DFT results

* TiMgN$_2$ (space group R$\bar{3}$m): G0W0 from r²SCAN, with spin-orbit coupling where it matters, at 300 K density-of-states mass of the holes by G0W0 0.82 mₑ